First-principles data

C10H26IKN2O6 (P-1); DFT-HSE06; calculated direct band gap: 5.95 eV; calculated E_gap with SO coupling: 5.67 eV; calculated direct band gap with SOC: 5.67 eV
Te2Se (R3m, No. 160); r²SCAN+rVV10; root-mean-square displacement of Te along one axis at 0 K: 0.043 Å; root-mean-square displacement of Se along one axis at 0 K: 0.050 Å
MoPoO5 (P21/c, No. 14), K interstitial; r²SCAN+rVV10, against HSE06's band edges; E_C − E_D: 0.55 eV; deepest defect transition level, from the nearer of the VBM and CBM: 0.55 eV
La3Sc5O12 (Ia-3d); DFT-r2SCAN; average LO phonon energy: 65 meV
Sr2MgAg (P4/mmm); DFT-r2SCAN; width of the photon-energy range with hyperbolic dispersion: 0.00 eV; absorptive part ε_2 of the interband dielectric function averaged from 800 to 2500 nm: 17
In3Te2 (R-3m, No. 166); DFT-r2SCAN; shear modulus G: 19 GPa; modulus of elasticity: 47 GPa
PrCr2Si2C (P4/mmm); DFT-r2SCAN; shear modulus G: 100 GPa
MgBaBr4 (I41/a, No. 88); r²SCAN+rVV10; calculated bandgap energy: 5.0 eV
InBAs2 (I-42d, No. 122); r²SCAN+rVV10; formation energy: -0.1 eV/atom
SiGe (P3m1, No. 156); DFT-PBEsol; C33: 180.5 GPa; C44: 47.65 GPa; polycrystalline Poisson's ratio ν (Hill average): 0.217; Vickers hardness predicted by an empirical model: 8.588 GPa; polycrystalline longitudinal sound velocity: 6.317 km/s; transverse elastic wave velocity in the polycrystal: 3.799 km/s
SnY3CN (P-3m1, No. 164); DFT-r2SCAN; electronic density of states at the Fermi level N(E_F): 0.32 per eV per atom
Ag8Sb (I4/mmm, No. 139); DFT-r2SCAN; elastic constant C11: 138 GPa; elastic constant C12: 63.9 GPa; elastic constant C13: 85.5 GPa; elastic constant C33: 114 GPa; elastic constant C44: 35.1 GPa; elastic constant C66: 9.2 GPa
MgCs3Br6 (Cmc21, No. 36); r²SCAN+rVV10; 5p orbital population per Cs atom (occupied states): 6.0; centroid of the occupied Cs 5p PDOS (E_F = 0): -7.79 eV; 4p orbital population per Br atom (occupied states): 5.6; centroid of the occupied Br 4p PDOS (E_F = 0): -2.11 eV
AgRbBr2 (R-3m, No. 166); DFT-r2SCAN (remark: without LO-TO splitting); highest optical phonon frequency at Γ: 117 cm⁻¹
Rh2Ni2TiHf2As4 (Pm, No. 6); DFT-r2SCAN (remark: metallic, and in good metals electrons carry most of the heat); Pugh's ductility index (B/G): 2.33; longitudinal wave speed c_L: 5.03 km/s; transverse sound velocity: 2.63 km/s; mean sound velocity v_m: 2.94 km/s; Debye temp.: 347 K; minimum lattice thermal conductivity: 0.90 W/m-K
zinc oxide (ZnO) (P63mc, No. 186), C incorporated on the O sublattice, site 2b at 1/3 2/3 0.96, in the growth that favours it most; r²SCAN with HSE06 band edges; E_form at the VBM (q = +1): 2.91 eV; E_form at the VBM (q = 0): 4.23 eV; E_form at the VBM (q = -1): 6.44 eV; E_form at the VBM (q = -2): 9.60 eV